Computed values

According to r2SCANh, orthorhombic Al3In2As5 (Imm2) has a unit-cell volume of 495.4 Å³ and a number of formula units Z of 2.
At the HSE03 level, rhombohedral CeRbS2 (R-3m) shows a unit-cell volume (hexagonal axes) of 362.0 Å³ and a number of atoms in the cell of 12.